{"formula": "trigonal K₂FeIO₆", "sg": "P3̄m1, no. 164", "xc": "r2SCAN meta-GGA", "density [g/cm³]": 3.62, "energy relative to competing phases [meV per atom]": 135, "cohesive energy (E_coh) [eV per atom]": 3.59}
{"formula": "orthorhombic Na₂FeCl₄", "sg": "Pbam, no. 55", "xc": "r2SCAN+U", "mean atomic volume [A^3/atom]": 22.0}
{"formula": "rock salt AgCl", "case": "neutral vacant Ag site (Va_Ag), 32-site supercell, μ_Ag at the Ag-rich limit", "xc": "PET-OMat-S (machine-learned potential)", "formation energy E_f [eV]": 0.08}
{"formula": "tetragonal LiSc(100) slab", "sg": "P4/nmm, no. 129", "case": "4.8 Å thick", "xc": "r2SCAN meta-GGA", "remark": "doubtful: it includes the strain energy of another functional's geometry", "surface energy γ [J m-2]": 0.84}